Calculated properties

| crystal | symmetry | theory | ΔH$_{f}$ [eV atom⁻¹] |
|---|---|---|---|
| BiCa$_{4}$SSb | I4mm, No. 107 | r2SCAN+rVV10 | -1.44 |